Computed values

Crystal & Symmetry & Theory & Result \\
\hline
AuNb2Se6 & C2/m & r2SCAN+rVV10 & volume of the conventional unit cell 407.7 Å³; number of formula units Z 2; volume per atom 22.65 Å³ \\
Dy₂FeC₄ & Ibam & DFT (PBE) & volume of the conventional unit cell 362.0 Å³; number of atoms in the cell 28; volume per atom 12.93 Å³ \\
LaScZn₂ & Fm3̄m & TPSS & volume of the conventional unit cell 357.7 Å³; number of formula units Z 4 \\
Ir₄Rh & R3̄m & DFT (PBEsol) & volume of the conventional unit cell (hexagonal axes) 209.1 Å³; number of formula units Z 3 \\
GaBAs₂ & P4̄m2 & MACE-MPA-0 (machine-learned potential) & volume of the conventional unit cell (4 atoms) 74.12 Å³ \\
Na₂US₃ & C2/m & MACE-MPA-0+D3(BJ) (machine-learned potential) & volume of the conventional unit cell 524.7 Å³; number of formula units Z 4 \\
InGaGe₂Te₆ & P312 & SCAN+rVV10 & volume of the conventional unit cell (10 atoms) 309.4 Å³; volume per atom 30.94 Å³ \\
MgPt2In & P4/mmm & vdW-DF-cx & volume of the conventional unit cell 66.69 Å³; number of formula units Z 1 \\
Ba₂GdTaO₆ & Fm3̄m & DFT (r2SCAN) & volume of the conventional unit cell 618.4 Å³; number of atoms in the cell 40 \\
CsAlSeTe & Fmmm & PET-OMAD-S (machine-learned potential) & volume of the conventional unit cell (Z = 8) 1048 Å³ \\
WMn₂B₄ & Immm & DFT (r2SCAN) & volume of the conventional unit cell (Z = 2) 119.4 Å³; volume per atom 8.530 Å³ \\
LuHI & R-3m & r2SCAN+D3(BJ) & volume of the conventional unit cell (hexagonal axes) 388.6 Å³; number of atoms in the cell 18; volume per atom 21.59 Å³ \\
MgZnCdSnSe₄ & I4̄ & Hartree-Fock & volume of the conventional unit cell 498.6 Å³; number of atoms in the cell 16 \\
YO & Pmmn & DFT (r2SCAN) & volume of the conventional unit cell (Z = 6) 224.5 Å³ \\
Ag₂MgSiS₄ & I4̄2m & r2SCAN+rVV10 & volume of the conventional unit cell (Z = 2) 342.4 Å³ \\
Ca₄GeS₅ & I4 & DFT (r2SCAN) & volume of the conventional unit cell (Z = 2) 456.4 Å³ \\
NiPdSn & I4/mmm & MACE-MPA-0 (machine-learned potential) & volume of the conventional unit cell (Z = 4) 196.5 Å³ \\
LuCu₆O₈ & Fm3̄m & DFT (r2SCAN) & volume of the conventional unit cell (60 atoms) 775.2 Å³ \\
HfIn14Sb15 & I-4 & r2SCAN+rVV10 & volume of the conventional unit cell (60 atoms) 2085 Å³ \\
K2WCl6 & I4/mmm & r2SCAN+rVV10 & volume of the conventional unit cell 463.7 Å³; number of formula units Z 2; volume per atom 25.76 Å³ \\
PbZn2SeTe2 & Cm & DFT (r2SCAN) & volume of the conventional unit cell (Z = 4) 739.4 Å³ \\
ZrMo₂O₈ & C2/m & rev-vdW-DF2 & volume of the conventional unit cell 331.2 Å³; number of formula units Z 2 \\
Sn2SiO4 & I41/amd & r2SCAN+rVV10 & volume of the conventional unit cell (Z = 4) 480.8 Å³; volume per atom 17.17 Å³ \\
Na₂PdH₄ & I4/mmm & DFT (r2SCAN) & volume of the conventional unit cell 179.8 Å³; number of formula units Z 2 \\
W₃MoSi₈ & C2/m & SevenNet-0 (machine-learned potential) & volume of the conventional unit cell 328.5 Å³; number of formula units Z 2 \\
Ba₅Pt₂Au₅ & C2/m & DFT (r2SCAN) & volume of the conventional unit cell 724.3 Å³; number of atoms in the cell 24; volume per atom 30.18 Å³ \\
Y₅P₄S & Immm & hybrid DFT (HSE06) & volume of the conventional unit cell 447.0 Å³; number of atoms in the cell 20; volume per atom 22.35 Å³ \\
zinc blende ZnPo & - & DFT (r2SCAN) & volume of the conventional unit cell 253.1 Å³; number of atoms in the cell 8 \\
TbYSe2 & R-3m & DFT (r2SCAN) & volume of the conventional unit cell (hexagonal axes) 286.9 Å³; number of formula units Z 3 \\
TaP & I4₁md & DFT (PBE) & volume of the conventional unit cell (8 atoms) 127.0 Å³; volume per atom 15.88 Å³ \\
Mn4Al3 & C2/m & DFT (r2SCAN) & volume of the conventional unit cell 202.0 Å³; number of formula units Z 2; volume per atom 14.43 Å³ \\
Cs₂Ba₄Ag₂Au₂₁ & C2/m & r2SCAN+rVV10 & volume of the conventional unit cell 1377 Å³; number of formula units Z 2 \\